Computed values

Crystal  Space group  Theory  Result
CaSc4Sb5  Immm  r2SCAN+rVV10  ħω_p (intraband, unscreened) 2.68 eV; smallest principal Drude plasma energy ħω_p 1.94 eV; position of the lowest plasmon resonance 15.23 eV; solar-weighted absorptance of an optically thick sample 57 %; luminous transmittance of a 10 nm thick film 34 %; width of the hyperbolic region 0.00 eV
La5Al2Sn2  Cmce  r2SCAN  average Bader volume of La 27.2 Å³; average Bader volume of Al 36.2 Å³; average Bader volume of Sn 44.0 Å³
RaCuScS3  Cmcm  r2SCAN shifted to the HSE06 gap  refractive index along the a axis at 589 nm 2.79; refractive index for 589 nm light polarised parallel to the b-axis 2.62; refractive index at 589 nm for light polarized along c 2.83
LiI·H2O  Pmma  r2SCAN+rVV10  energy per unit area required to peel a layer from the bulk 31.9 meV/Å^2; E_exf per atom 86 meV per atom; monolayer ionization potential 5.80 eV; E_vac − E_CBM (monolayer) 2.03 eV
VNiRh6  I4/mmm  r2SCAN  modulus of elasticity in shear 141 GPa; elastic modulus 360 GPa; Poisson ratio 0.28; theoretical density 11.4 g/cc; K 270 GPa; universal anisotropy 0.38
Cs2LaPuO6  Fm-3m  r2SCAN+U  average Bader volume of Cs 29.4 Å³; average Bader volume of La 18.9 Å³; average Bader volume of Pu 13.0 Å³; average Bader volume of O 14.6 Å³
BaSrAg2As2  P-3m1  HSE06 with spin–orbit coupling  Seebeck coefficient S of the undoped material at 300 K -192 μV/K; Seebeck coefficient S of the undoped material at 600 K 125 μV/K; Seebeck coefficient S of the undoped material at 900 K 124 μV/K
aluminum vanadate  P2/c  HSE06  theoretical Eg^dir 2.86 eV; bandgap calculated with spin–orbit coupling (SOC) 2.80 eV